Calculated properties

BiThSb in P4/nmm | r2SCAN+rVV10 | lightness in the CIE L*a*b* color space: 76 | color coordinate a*: -6 | yellowness (b*): -2 | C* (CIELAB color): 6
WTaCsO5F2 in P1 | r2SCAN+rVV10 | density: 6.51 g cm⁻³ | decomposition energy (negative if stable): 22 meV atom⁻¹ | crystal binding energy relative to isolated atoms: 6.27 eV atom⁻¹
sphalerite (zinc monosulfide), chlorine-hydrogen pair (Cl_S–H_i) | DFT (r2SCAN) (remark: Cl_S–H_i(+2) is lower with its parts further apart) | metastable (2+/+) thermodynamic transition level above the valence band edge: 1.64 eV
K3CuS2 in R-3c | r2SCAN+rVV10 | per-atom electron population of the occupied K(3p) states: 6.0 | DOS-weighted average of E − E_VBM over occupied K 3p states: -13.54 eV | per-atom electron population of the occupied Cu(3d) states: 9.8 | DOS-weighted average of E − E_VBM over occupied Cu 3d states: -1.39 eV | per-atom electron population of the occupied S(3p) states: 5.3 | DOS-weighted average of E − E_VBM over occupied S 3p states: -1.51 eV
In2Ga3As4Sb in Cm | DFT (r2SCAN) | wavenumber of the lowest-lying optical phonon at the Brillouin zone centre (negative if imaginary): 50.79 cm^-1
C8H8Cl4N4Zn in Cmcm | r2SCAN+rVV10 shifted to the HSE06 gap | refractive index n along [100] at λ = 589 nm: 1.92 | nb(589 nm): 1.93 | refractive index at 589 nm for light polarized along c: 1.81
PdRh6Nb5 in Immm | DFT (r2SCAN) | palladium electric field gradient (Vzz): -4.81 ×10²¹ V/m² | η of the EFG at Pd: 0.23 | Pd quadrupolar coupling magnitude: 76.7 MHz | frequency of the uppermost Pd NQR line: 22.8 MHz
CaCr2(P2O7)2 in P1 | r2SCAN+U | per-atom electron population of the occupied Cr(3d) states: 4.0 | DOS-weighted average of E − E_VBM over occupied Cr 3d states: -2.38 eV | per-atom electron population of the occupied P(3p) states: 1.1 | DOS-weighted average of E − E_VBM over occupied P 3p states: -6.06 eV | per-atom electron population of the occupied O(2p) states: 5.0 | DOS-weighted average of E − E_VBM over occupied O 2p states: -3.64 eV
HfW2O8 (hafnium tungstate) in P-3m1, biaxially strained by +1% in the (0001) plane | HSE06+D3(BJ) | theoretical smallest direct gap: 5.164 eV
InScGe2O7 in C2, neutral oxygen vacancy defect (Vac_O) (site 1 of 4), 33-atom supercell, referenced to the pure elements | r2SCAN+rVV10 | energy of formation: 3.90 eV
Ba4SeS3 in Cmmm, substitutional nitrogen on the sulfur site (N_S), 2d site at (0, 0, 0.5) | r2SCAN+rVV10 with HSE06 band edges | number of unpaired electrons per defect of charge +2: 1 | number of unpaired electrons per defect of charge +1: 0.00 | number of unpaired electrons per defect of charge 0: 1 | number of unpaired electrons per defect of charge -1: 0.00
Sn2Al2O5 in I4/mmm | r2SCAN+rVV10 | formation enthalpy: -2.35 eV atom⁻¹
Y13Gd3O24 in C2 | r2SCAN and HSE06 | static dielectric constant: 12.8
RaP2F12 in P1 | r2SCAN+rVV10 | interlayer d-spacing of the bulk: 8.81 Å | minimum interatomic separation between neighbouring layers: 2.79 Å
RuAl14 in P42/mnm | DFT (r2SCAN) | absorptive part of the interband relative permittivity at 0.5 eV: 216 | absorptive part of the interband relative permittivity at 0.75 eV: 138 | absorptive part of the interband relative permittivity at 1 eV: 112 | absorptive part of the interband relative permittivity at 1.25 eV: 94 | absorptive part of the interband relative permittivity at 1.5 eV: 63 | absorptive part of the interband relative permittivity at 2 eV: 37
Al5Ni2La in Immm | DFT (r2SCAN) | average second-order on-site IFC of La atoms: 90 N/m | average second-order on-site IFC of Ni atoms: 148 N/m | average second-order on-site IFC of Al atoms: 124 N/m
Al3InN3As in R3m | DFT-PBEsol (remark: doubtful: the k-mesh, or the interpolation on it, may be too coarse; without LO-TO splitting) | ω_max(Γ): 730 cm^-1
IrSb2 in P21/c, valence-band holes | r2SCAN with spin–orbit coupling (remark: The undoped crystal's own electrons and holes change the coefficient by 10 μV/K or more up to 10¹⁸ per cm³ at 600 K and up to 10¹⁹ at 900 K, and the second set's often at heavier doping and lower temperature too. Those values hang on the gap, and on giving electrons and holes the same relaxation time. HSE06 gives these bands a gap of 0.81 eV) | thermopower at room temperature for a doping level of 1e+18 cm⁻³: 535 μV/K | thermopower at room temperature for a doping level of 1e+19 cm⁻³: 338 μV/K | thermopower at room temperature for a doping level of 1e+20 cm⁻³: 152 μV/K | thermopower at room temperature for a doping level of 1e+21 cm⁻³: 46 μV/K
GaBiCaO5 in C2/c | DFT (r2SCAN) | formation enthalpy: -1.93 eV atom⁻¹
Zr3AlN(001) [Cmcm]/AlSb(110) [F-43m] | r2SCAN+rVV10 with HSE06 band edges (remark: this method failed a lab check: a barrier's change between two metals on one substrate) | Schottky barrier Φn: 1.02 eV | Schottky barrier Φp: 0.53 eV
InCu4Hf in F-43m | DFT (r2SCAN) | formation enthalpy: -0.14 eV atom⁻¹
CuSr2LiP2 in P-6m2 | r2SCAN shifted to the HSE06 gap | theoretical E_onset − Eg: 0.54 eV | threshold energy for direct absorption of 10 per micrometer: 2.65 eV | direct absorption coefficient at 589 nm: 5.2 per μm | maximum theoretical PV efficiency for a 0.5-micrometer-thick absorber (direct absorption only): 18.1 %
Al3P2As in I-4m2, +1.5% biaxial strain parallel to (001), zero out-of-plane strain | MN15-L | theoretical band gap Eg: 1.89 eV
La2Ag4In5 in Immm | DFT (r2SCAN) | compression modulus: 64 GPa
IrIn2 in Fm-3m, neutral Ir interstitial, 24-atom cell | r2SCAN-L | electronic DOS in a window of about ±0.4 eV centered on the Fermi energy: 0.431 states/eV per atom
InN(11-20) [P63mc]/AlAs(110) [F-43m] | r2SCAN+rVV10 | work of separation: 1.52 J/m² | shortest interatomic distance across the interface: 1.85 Å | dipole-induced potential shift at the interface: -0.732 eV
BaHfSi3O9 in P-6c2, N on O's site, site 6k at 0.42 0.28 0.25, in the growth that favours it most | r2SCAN with HSE06 band edges (remark: further charges may be stable) | energy of formation for net charge 0 with the electron chemical potential at the VBM: 2.21 eV | energy of formation for net charge -1 with the electron chemical potential at the VBM: 4.78 eV
1T-LiTiS2 in P-3m1 | hybrid DFT (HSE06) | largest unsigned sphere-projected magnetic moment among titanium sites: 0.77 Bohr magnetons
W2NbTa3 in P4/mmm | DFT (r2SCAN) | lightness in the CIE L*a*b* color space: 76 | color coordinate a*: 3 | yellowness (b*): 1 | C* (CIELAB color): 3
Al4RuSc5 in P4/mmm, (001) facet, terminated by Sc over Ru and, on the other side, terminated by Al over Sc, Al, Sc, Al, Sc and Al | DFT (r2SCAN) | average surface formation energy: 1.41 J/m² | half the trace of the mean surface stress tensor (tensile positive): 1.7 N/m
Sn2Pb4Te5Se in C2/m | mBJ (remark: doubtful) | me*: 0.17 m_e
In2PSb in P3m1 | AM05 | electronic DOS in a window of about ±0.4 eV centered on the Fermi energy: 0.075 states/eV per atom